Calculated properties

Q: What does HSE06 + spin-orbit coupling give for the scandium iridium germanide ScIrGe [Pnma]?
A: The intrinsic conductivity normalised by the relaxation time τ at 300 K is 11 ×10¹⁸ per Ω m s, the intrinsic conductivity normalised by the relaxation time τ at 600 K is 17 ×10¹⁸ per Ω m s and the intrinsic conductivity normalised by the relaxation time τ at 900 K is 24 ×10¹⁸ per Ω m s.

Task: estimate the r2SCAN meta-GGA result for Bi2Zr2O7 (bismuth zirconate) [P21].
Answer: formation energy per atom -2.56 eV atom⁻¹

Task: estimate the r2SCAN+rVV10 with HSE06 band edges result for the MoSe2 monolayer/Nb(110) interface (remark: this method failed a lab check: a barrier's change between two contacts, against spectra).
Answer: n-SBH 0.760 eV and p-SBH 1.04 eV

Task: estimate the DFT (PBEsol) result for intermetallic TiMo2Pt2Al3 [P4mm].
Answer: frequency of the lowest Γ-point optical mode (negative values denote imaginary frequencies) 58.36 1/cm